First-principles data

Crystal; Symmetry; Theory; Result
AgSc₅Te₈ (silver scandium telluride); F-43m; r2SCAN+rVV10; "silver phonon band centre 88 cm^-1; scandium phonon band centre 186 cm^-1; tellurium phonon band centre 98 cm^-1"
V₃Se₄ (vanadium selenide); C2/m; r²SCAN; "vanadium phonon band centre 204 cm^-1; selenium phonon band centre 164 cm^-1"
Cu₂CdGeTe₂Se₂; C2; r2SCAN+rVV10; "copper phonon band centre 123 cm^-1; cadmium phonon band centre 96 cm^-1; germanium phonon band centre 183 cm^-1; tellurium phonon band centre 117 cm^-1; selenium phonon band centre 154 cm^-1"
astrakhanite-type Na₂Cd(SO₄)₂·4H₂O; -; r²SCAN; "sodium phonon band centre 172 cm^-1; cadmium phonon band centre 117 cm^-1; hydrogen phonon band centre 1702 cm^-1; sulfur phonon band centre 672 cm^-1; oxygen phonon band centre 463 cm^-1"